{"formula": "Ti6CrO12", "sg": "No. 2", "xc": "r²SCAN+U", "vibrational entropy S_vib at T = 50 K [J/(mol K)]": 10, "vibrational entropy S_vib at T = 100 K [J/(mol K)]": 51, "vibrational entropy S_vib at T = 200 K [J/(mol K)]": 175, "vibrational entropy S_vib at T = 298 K [J/(mol K)]": 298, "vibrational entropy S_vib at T = 600 K [J/(mol K)]": 576, "vibrational entropy S_vib at T = 1000 K [J/(mol K)]": 806}